Simulation summary

## Mg2GeSiN4 (Pmn21, No. 31), Si-site vanadium
r²SCAN, against HSE06's band edges results
EC − ED: 1.74 eV
depth of the defect's deepest level from the nearer band edge: 1.74 eV
EA − EV: 3.65 eV

## MgZnSi2As4 (I-4), B on Si's site
r²SCAN, against HSE06's band edges results
EC − ED: 1.77 eV
EA − EV: 0.04 eV
depth of the defect's deepest level from the nearer band edge: 0.04 eV

## GaNbO4 (C2/m, No. 12), point defect Cr_Ga
r²SCAN, against HSE06's band edges results
EC − ED: 3.04 eV
depth of the defect's deepest level from the nearer band edge: 2.08 eV